ordered Rb0.5K0.5N3 in I422, no. 97 was studied in hybrid DFT (HSE06), where its unit cell volume equals 291.7 Å³ and its number of atoms in the cell equals 16.
Ga4Mn in Im-3m, no. 229 was studied in DFT (r2SCAN), where its unit cell volume (10 atoms) equals 173.3 Å³.
Ti2N2BrF in P4/nmm, no. 129 was studied in r2SCAN+rVV10, where its unit cell volume equals 193.2 Å³, its number of atoms in the cell equals 12 and its volume per atom equals 16.10 Å³.
ordered InP0.5As0.5 in P-4m2, no. 115 was studied in PET-OMat-S (machine-learned potential), where its unit cell volume (4 atoms) equals 112.1 Å³.